Calculated properties

r²SCAN+rVV10 with HSE06 band edges predicts that R-3c LaAlO3(10-14) on Fd-3m La2Hf2O7(110) has a valence band offset ΔE_v (positive if lower in La2Hf2O7) of -0.15 eV and a conduction band offset ΔE_c (positive if lower in La2Hf2O7) of -0.81 eV.

r²SCAN+rVV10 with HSE06 band edges predicts that Ia-3 Mg3P2(100) on P4mm BaTiO3(100) has a valence band offset ΔE_v (positive if lower in BaTiO3) of 2.76 eV and a conduction band offset ΔE_c (positive if lower in BaTiO3) of 1.71 eV.

r²SCAN+rVV10 with HSE06 band edges gives the orthorhombic Li2PdO2 (011)/tetragonal SnO2 (101) heterointerface a valence band offset ΔE_v (positive if lower in SnO2) of 1.26 eV and a conduction band offset ΔE_c (positive if lower in SnO2) of 1.66 eV.

r²SCAN+rVV10 with HSE06 band edges predicts that the monoclinic BiO2 (100)/orthorhombic SrCaGe (001) heterointerface has a valence band offset ΔE_v (positive if lower in SrCaGe) of -2.10 eV and a conduction band offset ΔE_c (positive if lower in SrCaGe) of -0.650 eV.

Measurements on the interface of GaN with HfO2 find a valence band offset of 0.5 eV (GaN's edge is the higher, ALD film, XPS) and a conduction band offset of 1 eV (HfO2's edge is the higher, plasma-enhanced ALD film, in situ XPS/UPS). r²SCAN+rVV10 with HSE06 band edges gives the hexagonal GaN (10-10)/HfO2 (001) (Pbca) heterointerface, lattice match 2 a valence band offset ΔE_v (positive if lower in HfO2) of 2.44 eV and a conduction band offset ΔE_c (positive if lower in HfO2) of -0.371 eV.

r²SCAN+rVV10 with HSE06 band edges gives the tetragonal AlGaAs2 (001) [zincblende (100)]/orthorhombic Sr2Si (001) heterointerface a valence band offset ΔE_v (positive if lower in Sr2Si) of -0.51 eV and a conduction band offset ΔE_c (positive if lower in Sr2Si) of 0.45 eV.

r²SCAN+rVV10 with HSE06 band edges predicts that Cmce LaOS(201) on Fm-3m SrS(100) has a valence band offset ΔE_v (positive if lower in SrS) of 0.846 eV and a conduction band offset ΔE_c (positive if lower in SrS) of -0.0566 eV.

r²SCAN+rVV10 with HSE06 band edges predicts that the cubic Ge (110)/monoclinic SrNb2O6 (010) heterointerface has a valence band offset ΔE_v (positive if lower in SrNb2O6) of 4.28 eV and a conduction band offset ΔE_c (positive if lower in SrNb2O6) of 0.444 eV.